DFT results

Formula; Symmetry; Functional; Result
PtRuNi3; P-1, no. 2; r2SCAN; "Fermi-level DOS including spin-orbit effects 1.28 per eV per atom; cohesive energy per atom with spin-orbit coupling (SOC) 4.96 eV atom⁻¹"
TiCuSn; P63mc; r2SCAN; Fermi-level DOS including spin-orbit effects 0.39 per eV per atom
Sn3RhCa; I4mm, no. 107; r2SCAN; Fermi-level DOS including spin-orbit effects 0.37 per eV per atom
GaIrHfMg; F-43m, no. 216; r2SCAN; Fermi-level DOS including spin-orbit effects 0.39 per eV per atom
KHf2S4; P2/m; r²SCAN+rVV10; "Fermi-level DOS including spin-orbit effects 0.31 per eV per atom; cohesive energy per atom with spin-orbit coupling (SOC) 5.50 eV atom⁻¹"
Sn2AuCu; P-3m1, no. 164; r2SCAN; Fermi-level DOS including spin-orbit effects 0.32 per eV per atom
AuPtMg4La2; Amm2, no. 38; r2SCAN; Fermi-level DOS including spin-orbit effects 0.51 per eV per atom
Sn5Pt3Y2; Ibam, no. 72; r2SCAN; Fermi-level DOS including spin-orbit effects 0.33 per eV per atom
In3Zr2Hf; Cmmm, no. 65; r2SCAN; Fermi-level DOS including spin-orbit effects 0.58 per eV per atom
AlIr4Ta3; P4/mmm, no. 123; r2SCAN; "Fermi-level DOS including spin-orbit effects 0.58 per eV per atom; cohesive energy per atom with spin-orbit coupling (SOC) 7.23 eV atom⁻¹"
TaCr2Tl2Se6; C2/m, no. 12; r²SCAN+rVV10; Fermi-level DOS including spin-orbit effects 0.22 per eV per atom
In2Bi5O12; C2/m, no. 12; r2SCAN; Fermi-level DOS including spin-orbit effects 0.21 per eV per atom
Ga2PtPdBa; I-4m2, no. 119; r2SCAN; Fermi-level DOS including spin-orbit effects 0.46 per eV per atom
Au5Pd5Ni2; C2/m, no. 12; r2SCAN; Fermi-level DOS including spin-orbit effects 0.65 per eV per atom
Al3Au4MgCa2; P-4m2, no. 115; r2SCAN; Fermi-level DOS including spin-orbit effects 0.46 per eV per atom
Zn4CuIr3; I4/mmm, no. 139; r2SCAN; "Fermi-level DOS including spin-orbit effects 0.36 per eV per atom; cohesive energy per atom with spin-orbit coupling (SOC) 3.81 eV atom⁻¹"
In3Ag2PtLa3; P-62m, no. 189; r2SCAN; Fermi-level DOS including spin-orbit effects 0.68 per eV per atom
TaAgSe3; Cmcm, no. 63; r2SCAN; Fermi-level DOS including spin-orbit effects 0.03 per eV per atom
Ta3C2; R-3m, no. 166; r2SCAN; "Fermi-level DOS including spin-orbit effects 0.24 per eV per atom; cohesive energy per atom with spin-orbit coupling (SOC) 8.26 eV atom⁻¹"
Pt5Pd5Mo2; C2/m, no. 12; r2SCAN; Fermi-level DOS including spin-orbit effects 0.71 per eV per atom
gold; R-3m, no. 166; r2SCAN; Fermi-level DOS including spin-orbit effects 0.29 per eV per atom
UBaTe4; C2/m, no. 12; r²SCAN+rVV10; Fermi-level DOS including spin-orbit effects 0.23 per eV per atom
SnIn2Au2; Cmcm, no. 63; r2SCAN; Fermi-level DOS including spin-orbit effects 0.34 per eV per atom
SrPt5Si2; Immm; r2SCAN; Fermi-level DOS including spin-orbit effects 0.31 per eV per atom
NbWMoCr; F-43m; r2SCAN; Fermi-level DOS including spin-orbit effects 0.58 per eV per atom
HfNbMn; I4mm; r2SCAN; "Fermi-level DOS including spin-orbit effects 0.85 per eV per atom; cohesive energy per atom with spin-orbit coupling (SOC) 5.17 eV atom⁻¹"
GaNi7Sb2; I4/mmm, no. 139; r2SCAN; Fermi-level DOS including spin-orbit effects 0.54 per eV per atom
PtCaSrBa2; P4/mmm, no. 123; r2SCAN; Fermi-level DOS including spin-orbit effects 0.68 per eV per atom
RhUSi; Pnma, no. 62; r2SCAN; Fermi-level DOS including spin-orbit effects 0.88 per eV per atom
SnZnCu4; F-43m, no. 216; r2SCAN; Fermi-level DOS including spin-orbit effects 0.20 per eV per atom
AuPt4Sr2Si3; P-4m2, no. 115; r2SCAN; Fermi-level DOS including spin-orbit effects 0.46 per eV per atom
PbAl5Ba5; P-6m2, no. 187; r2SCAN; Fermi-level DOS including spin-orbit effects 0.36 per eV per atom